Within HSE06, MgCrP₂O₇ (space group No. 2) is found to have a maximum absolute local magnetic moment on Cr (atomic-sphere integration) of 3.07 μ_B. C2/m Ni₃Sn₄(100) deposited on I-42m Cu₂ZnGeS₄(001) was studied in r2SCAN+rVV10, where its minimum distance across the interface d_min equals 2.13 Å. Within r2SCAN, a (0 1 1) slab of lithium lutetium copper selenide LiLu₂CuSe₄ (space group No. 14) is found to have an E_surf of 0.38 J m-2. Sb₈Se₉S₃(0 1 -1) surface (space group No. 2) (terminated by 2 Se over 2 Se, from the bulk band edges) was studied in r2SCAN+rVV10, where its conduction band minimum below the vacuum level equals 4.64 eV. the magnesium platinum telluride Mg₃Pt₈Te₁₁ (space group No. 147) was studied in r2SCAN, where its ρ equals 8.20 g/cm3, its E_compound − E_competing phases equals 50 meV per atom, its cohesive energy (E_coh) equals 3.96 eV per atom and its DOS(E_F) equals 0.34 per eV per atom. Within r2SCAN, Mg3N2 (space group R-3c) is found to have a one-dimensional r.m.s. amplitude of vibration of magnesium atoms at 0 K of 0.050 Å and a one-dimensional r.m.s. amplitude of vibration of nitrogen atoms at 0 K of 0.054 Å. Electron carriers in Zn₄SeS₃ (space group No. 160) was studied in r2SCAN + spin-orbit coupling, where its thermopower at 900 K for a doping level of 1e+18 cm⁻³ equals -422 μV/K, its thermopower at 900 K for a doping level of 1e+19 cm⁻³ equals -231 μV/K and its thermopower at 900 K for a doping level of 1e+20 cm⁻³ equals -84 μV/K. W₂MoSe₂S₄ (space group No. 187) was studied in r2SCAN+rVV10 shifted to the HSE06 gap, where its calculated onset energy in excess of the band gap E_g equals 0.61 eV, its photon energy hν at the 10 per micron onset of direct absorption equals 2.21 eV, its direct optical absorption coefficient α at λ = 589 nm equals 2.2 per μm and its ideal PCE at 0.5 μm absorber thickness (direct transitions only) equals 14.8 %. the mercury manganese chloride HgMn₃Cl₈ (space group No. 166) was studied in r2SCAN+U+rVV10, where its n(Hg 5d) per atom summed over filled states equals 10, its normalized first moment of the occupied Hg 5d projected density of states about the VBM equals -5.63 eV, its n(Mn 3d) per atom summed over filled states equals 5.2, its normalized first moment of the occupied Mn 3d projected density of states about the VBM equals -2.76 eV, its n(Cl 3p) per atom summed over filled states equals 5.6 and its normalized first moment of the occupied Cl 3p projected density of states about the VBM equals -2.41 eV. Within r2SCAN, the potassium sodium bismuth oxide KNa₄BiO₅ (space group No. 12) is found to have an electron effective mass for density of states calculations of 0.44 mₑ, a CB effective density of states at 300 K of 7.3e+18 cm^-3, a ΔE to next CB of 2.43 eV, a hole mass of 4.5 mₑ, a density of states effective mass of holes of 7.1 mₑ and an effective DOS N_v (T = 300 K) of 4.8e+20 cm^-3. Within r2SCAN, the Cu-Ag-Zn compound CuAg₂Zn₃ (space group No. 189) is found to have a formation energy from the elements of -0.03 eV per atom. Within HSE06 + spin-orbit coupling, electron carriers in mercury zinc sulfide HgZnS₂ (space group No. 122) is found to have a thermopower at 900 K for a doping level of 1e+18 cm⁻³ of -397 μV/K, a thermopower at 900 K for a doping level of 1e+19 cm⁻³ of -209 μV/K and a thermopower at 900 K for a doping level of 1e+20 cm⁻³ of -75 μV/K.